Mg₄AuCu [I422] was studied in TM, where its volume of the unit cell (Z = 2) equals 221.8 Å³ and its volume per atom equals 18.48 Å³.

HfMo₂CN₂ [P3m1] was studied in r2SCAN, where its volume of the unit cell (Z = 1) equals 64.57 Å³ and its volume per atom equals 10.76 Å³.

Within HSE06, LuTi₂Ga₄ [I4/mmm] is found to have a volume of the unit cell (14 atoms) of 242.2 Å³.

Within Stillinger-Weber (force field), ZnTe [P63mc] is found to have a volume of the unit cell (Z = 4) of 227.1 Å³ and a volume per atom of 28.39 Å³.

SrPoSe₃ [Pnma] was studied in vdW-DF-cx, where its volume of the unit cell equals 584.2 Å³, its number of atoms in the cell equals 20 and its volume per atom equals 29.21 Å³.

Within PBEsol, Cu₃NiAl₄ [P4/mmm] is found to have a volume of the unit cell (8 atoms) of 100.2 Å³.

Within r2SCAN, Y3Ru2In [P4/mmm] is found to have a volume of the unit cell (Z = 1) of 131.4 Å³.

Within PBEsol, Ca₄BiSb₃O₁₄ [C2/m] is found to have a volume of the unit cell (44 atoms) of 577.1 Å³.

W₃MoSe₃Te₅ [Pm] was studied in PBE+D3(BJ), where its volume of the unit cell equals 277.0 Å³ and its number of formula units Z equals 1.

Within r2SCAN+rVV10, CsK₂InCl₆ [R3] is found to have a volume of the unit cell (hexagonal axes, 30 atoms) of 1005 Å³.

Within PBEsol, HgGa2S4 [C2] is found to have a volume of the unit cell of 310.8 Å³ and a number of formula units Z of 2.

GdCl₃ [P6₃/mmc] was studied in r2SCAN, where its volume of the unit cell equals 181.1 Å³ and its number of formula units Z equals 2.

Within PET-OMat-S (machine-learned potential), L12 CrPt3 [Pm-3m] is found to have a volume of the unit cell (4 atoms) of 59.80 Å³.

Er₂NiSb₂ [P4̄m2] was studied in r2SCAN, where its volume of the unit cell equals 120.1 Å³, its number of formula units Z equals 1 and its volume per atom equals 24.01 Å³.

Within vdW-DF3-opt2, Ta₂Se₃S₃ [Pm] is found to have a volume of the unit cell (8 atoms) of 156.6 Å³ and a volume per atom of 19.57 Å³.

Within PBEsol, Ta₂VMo₃ [R3̄m] is found to have a volume of the unit cell (hexagonal axes) of 290.4 Å³ and a number of formula units Z of 3.

V₄Pd₅Pt₃ [C2] was studied in PBEsol, where its volume of the unit cell (Z = 2) equals 334.9 Å³.

HfTi₅C₃ [P31m] was studied in GFN1-xTB (tight binding), where its volume of the unit cell (Z = 1) equals 119.3 Å³.

Co₃IrPt₈ [C2/m] was studied in r2SCAN, where its volume of the unit cell (Z = 2) equals 344.1 Å³.

MoFe₂Pt₃ [P4/mmm] was studied in r2SCAN, where its volume of the unit cell equals 85.89 Å³ and its number of atoms in the cell equals 6.

Within PBEsol, TlSnF₃ [Cm] is found to have a volume of the unit cell of 389.4 Å³ and a number of atoms in the cell of 20.

hexagonal ZrP was studied in r2SCAN, where its volume of the unit cell equals 149.7 Å³ and its number of atoms in the cell equals 8.

BiNbO₄ [I4₁/a] was studied in PBEsol, where its volume of the unit cell (24 atoms) equals 316.8 Å³ and its volume per atom equals 13.20 Å³.

Cd₃Zn₂SeTe₂S₂ [Pm] was studied in Stillinger-Weber (force field), where its volume of the unit cell (20 atoms) equals 534.0 Å³.

Within HSE06, Sr₃TiSiO₇ [I4mm] is found to have a volume of the unit cell of 287.4 Å³, a number of atoms in the cell of 24 and a volume per atom of 11.98 Å³.

Y5AgSe3S [Cm] was studied in PET-MAD-S 1.6 (machine-learned potential), where its volume of the unit cell equals 479.5 Å³ and its number of atoms in the cell equals 20.

Within r2SCAN+rVV10, Li₅NCl₂ [R3̄m] is found to have a volume of the unit cell (hexagonal axes) of 320.4 Å³ and a number of formula units Z of 3.

CuIrF₆ [P1̄] was studied in r2SCAN+U, where its volume of the unit cell equals 98.00 Å³, its number of formula units Z equals 1 and its volume per atom equals 12.25 Å³.

Within r2SCAN, Sc₃NbN₄ [Pm3̄m] is found to have a volume of the unit cell (Z = 1) of 88.32 Å³.

SiTeS [P2₁/c] was studied in r2SCAN, where its volume of the unit cell (12 atoms) equals 376.0 Å³ and its volume per atom equals 31.33 Å³.

Within SevenNet-0 (machine-learned potential), Cs₂BrClF₁₂ [R3̄] is found to have a volume of the unit cell (hexagonal axes) of 875.8 Å³ and a number of atoms in the cell of 48.

Within AM05, L10 NiPt [P4/mmm] is found to have a volume of the unit cell (Z = 1) of 25.48 Å³.